Calculated properties

orthorhombic Al2Si2Sr3 (Immm, No. 71) / r²SCAN / relative change in cell parameter a (%) for a relative volume change of 1% 0.26 / percent change in lattice parameter b per 1% change in volume 0.42 / percentage lattice strain Δc/c at 1% volume dilatation 0.32
Y2Ti4O11 (C2/c) / r²SCAN / relative change in cell parameter a (%) for a relative volume change of 1% 0.66 / percent change in lattice parameter b per 1% change in volume 0.09 / percentage lattice strain Δc/c at 1% volume dilatation 0.36
tetragonal Ag2BeSnTe4 (I-42m, No. 121) / r²SCAN+rVV10 / relative change in cell parameter a (%) for a relative volume change of 1% 0.36 / percentage lattice strain Δc/c at 1% volume dilatation 0.27
4H hexagonal perovskite barium rhodate / r²SCAN / relative change in cell parameter a (%) for a relative volume change of 1% 0.36 / percentage lattice strain Δc/c at 1% volume dilatation 0.28
aluminium nitride (AlN) / r²SCAN / relative change in cell parameter a (%) for a relative volume change of 1% 0.32 / percentage lattice strain Δc/c at 1% volume dilatation 0.36
defect chalcopyrite manganese gallium sulfide / r²SCAN / relative change in cell parameter a (%) for a relative volume change of 1% 0.38 / percentage lattice strain Δc/c at 1% volume dilatation 0.23
Ga3AlN4 (Cm) / r²SCAN / relative change in cell parameter a (%) for a relative volume change of 1% 0.34 / percent change in lattice parameter b per 1% change in volume 0.34 / percentage lattice strain Δc/c at 1% volume dilatation 0.33
Y2VO5 (C2/c) / r²SCAN+U / relative change in cell parameter a (%) for a relative volume change of 1% 0.14 / percent change in lattice parameter b per 1% change in volume 0.46 / percentage lattice strain Δc/c at 1% volume dilatation 0.39
chalcopyrite cadmium silicon diphosphide / r²SCAN / relative change in cell parameter a (%) for a relative volume change of 1% 0.31 / percentage lattice strain Δc/c at 1% volume dilatation 0.38
Sr3W2O9 (R-3c) / r²SCAN / relative change in cell parameter a (%) for a relative volume change of 1% 0.29 / percentage lattice strain Δc/c at 1% volume dilatation 0.42
monoclinic Ca3CoMnO6 (C2/c, No. 15) / r²SCAN+U / relative change in cell parameter a (%) for a relative volume change of 1% 0.30 / percent change in lattice parameter b per 1% change in volume 0.37 / percentage lattice strain Δc/c at 1% volume dilatation 0.33
orthorhombic hafnium carbodiimide (Hf(CN2)2) (Pbcn, No. 60) / r²SCAN / relative change in cell parameter a (%) for a relative volume change of 1% -0.73 / percent change in lattice parameter b per 1% change in volume 1.25 / percentage lattice strain Δc/c at 1% volume dilatation 0.48
tetragonal Nb3Te2 (I4/mmm, No. 139) / r²SCAN+rVV10 / relative change in cell parameter a (%) for a relative volume change of 1% 0.12 / percentage lattice strain Δc/c at 1% volume dilatation 0.75
tetragonal B2Ir5Mg2Zn (P4/mbm, No. 127) / r²SCAN / relative change in cell parameter a (%) for a relative volume change of 1% 0.37 / percentage lattice strain Δc/c at 1% volume dilatation 0.27
hexagonal La3Sb5Ti (P6_3/mcm, No. 193) / r²SCAN+rVV10 / relative change in cell parameter a (%) for a relative volume change of 1% 0.32 / percentage lattice strain Δc/c at 1% volume dilatation 0.35
Ca4YO(BO3)3 (Cm) / r²SCAN / relative change in cell parameter a (%) for a relative volume change of 1% 0.31 / percent change in lattice parameter b per 1% change in volume 0.33 / percentage lattice strain Δc/c at 1% volume dilatation 0.37
thortveitite-type indium digermanate / r²SCAN / relative change in cell parameter a (%) for a relative volume change of 1% 0.25 / percent change in lattice parameter b per 1% change in volume 0.49 / percentage lattice strain Δc/c at 1% volume dilatation 0.31
hexagonal InLaRh (P-62m, No. 189) / r²SCAN / relative change in cell parameter a (%) for a relative volume change of 1% 0.37 / percentage lattice strain Δc/c at 1% volume dilatation 0.26